Cu6ThO8 (space group Fm-3m), temperature: 300, grain: 50
functional: Boltzmann equation in PET-MAD, on a structure that the potential relaxed and DFT didn't
average lattice thermal conductivity at 300 K for a grain size of 50 nm (BTE, machine-learning potential): 4.61 W/m-K